ZrHfNi2S6 (P-3m1) was studied in r2SCAN+rVV10, where its unit cell volume equals 371.6 Å³ and its number of formula units Z equals 2.

Within PET-OMat-S (machine-learned potential), CuCrO2 (cuprous chromite) (C2/m) (remark: doubtful) is found to have a unit cell volume of 91.83 Å³ and a number of formula units Z of 2.

Within AM05, Ga2ZnCuLa (I-4m2) is found to have a unit cell volume (10 atoms) of 182.9 Å³ and a volume per atom of 18.29 Å³.

Within r²SCAN, CdGaNO (Pca21) is found to have a unit cell volume of 214.7 Å³ and a number of atoms in the cell of 16.